Calculated properties

Task: estimate the r²SCAN result for orthorhombic Sc3CoB7 [Cmcm, #63].
Answer: convex hull distance ΔE_hull 27 meV per atom, cohesive energy 6.24 eV atom⁻¹, DOS at EF 0.34 per eV per atom, bare Sommerfeld coefficient 8.8 mJ/(mol K²) and volumetric mass density 4.20 g/cc

Q: What does r²SCAN give for monoclinic Ca6PdAg3 [P21/m, #11]?
A: The convex hull distance ΔE_hull is 71 meV per atom, the cohesive energy is 2.81 eV atom⁻¹, the DOS at EF is 0.59 per eV per atom, the bare Sommerfeld coefficient is 13.8 mJ/(mol K²) and the volumetric mass density is 3.77 g/cc.

Q: What does r²SCAN give for orthorhombic ZrGeSi [Cmcm, #63]?
A: The convex hull distance ΔE_hull is 8 meV per atom, the cohesive energy is 5.39 eV atom⁻¹, the DOS at EF is 0.20 per eV per atom, the bare Sommerfeld coefficient is 1.44 mJ/(mol K²) and the volumetric mass density is 6.07 g/cc.

Q: What does r²SCAN give for Rh2Zn2B [P4/mbm]?
A: The convex hull distance ΔE_hull is 41 meV per atom, the cohesive energy is 4.41 eV atom⁻¹, the DOS at EF is 0.25 per eV per atom, the bare Sommerfeld coefficient is 2.90 mJ/(mol K²) and the volumetric mass density is 8.91 g/cc.

Task: estimate the r²SCAN+U result for orthorhombic CuMgO2 [Cmmm, #65].
Answer: convex hull distance ΔE_hull 156 meV per atom, DOS at EF 0.23 per eV per atom, bare Sommerfeld coefficient 2.20 mJ/(mol K²) and volumetric mass density 4.77 g/cc

Task: estimate the r²SCAN result for tetragonal LaAg2Sn2 [I4/mmm, #139].
Answer: convex hull distance ΔE_hull 0.0 meV per atom, cohesive energy 3.71 eV atom⁻¹, DOS at EF 0.26 per eV per atom, bare Sommerfeld coefficient 3.00 mJ/(mol K²), volumetric mass density 7.97 g/cc and ΔHf (incl. SOC) -0.476 eV atom⁻¹

Task: estimate the r²SCAN result for TiNi [P31m].
Answer: convex hull distance ΔE_hull 28 meV per atom, cohesive energy 5.04 eV atom⁻¹, DOS at EF 0.72 per eV per atom, bare Sommerfeld coefficient 3.40 mJ/(mol K²) and volumetric mass density 6.64 g/cc
As measured, TiNi (phase not stated) has a density of 6.45 g/cm³ (55-Nitinol, near-equiatomic).

Task: estimate the r²SCAN+rVV10 result for monoclinic Ag5SbTe4 [C2/m, #12].
Answer: convex hull distance ΔE_hull 98 meV per atom, cohesive energy 2.86 eV atom⁻¹, DOS at EF 0.07 per eV per atom, bare Sommerfeld coefficient 1.7 mJ/(mol K²), volumetric mass density 7.62 g/cc and ΔHf (incl. SOC) 0.011 eV atom⁻¹

Task: estimate the r²SCAN result for monoclinic Ag5ZnGa4 [C2/m, #12].
Answer: convex hull distance ΔE_hull 96 meV per atom, cohesive energy 2.65 eV atom⁻¹, DOS at EF 0.29 per eV per atom, bare Sommerfeld coefficient 6.8 mJ/(mol K²) and volumetric mass density 8.37 g/cc

Task: estimate the r²SCAN result for monoclinic MgPdAu4 [C2/m, #12].
Answer: convex hull distance ΔE_hull 28 meV per atom, cohesive energy 3.58 eV atom⁻¹, DOS at EF 0.28 per eV per atom, bare Sommerfeld coefficient 3.96 mJ/(mol K²), volumetric mass density 15.06 g/cc and ΔHf (incl. SOC) -0.335 eV atom⁻¹

Task: estimate the r²SCAN result for Mg2Ni3Rh [R-3m].
Answer: convex hull distance ΔE_hull 29 meV per atom, cohesive energy 4.02 eV atom⁻¹, DOS at EF 0.81 per eV per atom, bare Sommerfeld coefficient 11.46 mJ/(mol K²) and volumetric mass density 6.71 g/cc

Q: What does r²SCAN give for orthorhombic CoGaAl2 [Cmcm, #63]?
A: The convex hull distance ΔE_hull is 98 meV per atom, the cohesive energy is 3.92 eV atom⁻¹, the DOS at EF is 0.19 per eV per atom, the bare Sommerfeld coefficient is 1.76 mJ/(mol K²) and the volumetric mass density is 5.48 g/cc.